According to MACE-MPA-0 (machine-learned potential), VPd2 (Cmcm) has a unit cell volume of 177.0 Å³, a number of formula units Z of 4 and a volume per atom of 14.75 Å³.

According to EAM (force field), Co5 Ni3 Pd1 Pt1 (Amm2, No. 38) has a cell volume (20 atoms) of 234.9 Å³.

At the r2SCAN meta-GGA level, Ca1 Mn2 O4 (I4_1/a, No. 88) (remark: not the ground state) shows a conventional cell volume of 329.8 Å³ and a number of atoms in the cell of 28.

According to TM, Al1 Ca2 Nb1 O6 (Fm-3m, No. 225) has a unit cell volume of 452.0 Å³, a number of formula units Z of 4 and a volume per atom of 11.30 Å³.

At the r2SCAN meta-GGA level, Cs6 Ga1 Sb3 (P2_1/m, No. 11) shows a cell volume of 904.0 Å³ and a number of atoms in the cell of 20.

At the r2SCAN+U level, O9 V8 (P-1, No. 2) shows a unit-cell volume of 173.6 Å³ and a number of atoms in the cell of 17.

According to GGA-PBEsol, Al2 Co1 Ru1 (P4/mmm, No. 123) has a conventional cell volume of 49.18 Å³ and a number of formula units Z of 1.

At the r2SCAN meta-GGA level, O7 Rb2 Si3 (P6_3/mmc, No. 194) shows a conventional cell volume of 306.0 Å³ and a number of atoms in the cell of 24.

According to GGA-PBEsol, RbCuMnS2 (I-4m2) has a cell volume V of 206.8 Å³ and a number of atoms in the cell of 10.

At the GGA-PBEsol level, Al1 Cu2 Ti1 (P4mm, No. 99) shows a unit cell volume of 53.58 Å³ and a number of formula units Z of 1.

At the GGA-PBE level, hcp Re shows a cell volume V (2 atoms) of 29.87 Å³.

According to HSE06+D3, Se5 Sn3 W1 (Pc, No. 7) has a volume of the conventional unit cell (36 atoms) of 849.2 Å³.

According to MACE-MPA-0+D3(BJ) (machine-learned potential), BaZn2O3 (Immm) has a unit cell volume of 163.0 Å³ and a number of formula units Z of 2.

At the r2SCAN meta-GGA level, Mg2 Ni12 P7 (P-6, No. 174) shows a conventional cell volume (21 atoms) of 246.8 Å³ and a volume per atom of 11.75 Å³.

At the PET-OMat-S (machine-learned potential) level, B2 VMn shows a unit cell volume (2 atoms) of 23.71 Å³ and a volume per atom of 11.85 Å³.

At the MACE-MPA-0 (machine-learned potential) level, Cd1 Mg4 O6 Zn1 (C2, No. 5) shows a volume of the conventional unit cell (Z = 2) of 250.3 Å³ and a volume per atom of 10.43 Å³.

At the r2SCAN meta-GGA level, C2 Si1 Sn1 Ti4 (P-6m2, No. 187) shows a cell volume of 111.0 Å³ and a number of atoms in the cell of 8.

According to GGA-PBEsol, Fe1 Mn1 Mo1 Zn1 (F-43m, No. 216) has a cell volume V (16 atoms) of 194.0 Å³.

At the GGA-PBEsol level, Ag1 Nb6 Pd3 (Amm2, No. 38) shows a unit cell volume (20 atoms) of 331.3 Å³.

According to r2SCAN+rVV10, NaInGa2I4 (P2/m) has a conventional cell volume of 286.8 Å³, a number of formula units Z of 1 and a volume per atom of 35.85 Å³.

According to mBEEF, Bi1 La1 S1 (P4/nmm, No. 129) has a volume of the conventional unit cell of 167.4 Å³ and a number of atoms in the cell of 6.

At the r2SCAN+U level, Cs4FeIrO6 (C2) shows a volume of the unit cell of 491.0 Å³ and a number of formula units Z of 2.

According to PET-OMat-S (machine-learned potential), Hf6 Pt1 Te2 (P-62m, No. 189) has a volume of the conventional unit cell (Z = 1) of 192.7 Å³.

At the GGA-PBEsol level, Al1 Li1 O6 Sn2 (R3, No. 146) shows a unit-cell volume (hexagonal axes, 30 atoms) of 318.3 Å³ and a volume per atom of 10.61 Å³.